Calculated properties

compound & space group & functional & result \\
\hline
C4H18CaCl2O8 & C2/c & r2SCAN+rVV10 shifted to the HSE06 gap & refractive index at long wavelengths 1.57; electronic permittivity 2.45; refractive index at 589 nm 1.58; birefringence at long wavelengths 0.032; birefringence at 589 nm 0.032; Abbe number 66 \\
C₇H₈CuN₄S₂ & P-1 & r2SCAN+rVV10 shifted to the HSE06 gap & refractive index at long wavelengths 2.07; electronic permittivity 4.29; refractive index at 589 nm 2.27; birefringence at long wavelengths 0.661; birefringence at 589 nm 0.835; onset of direct absorption at 1 per μm 2.29 eV \\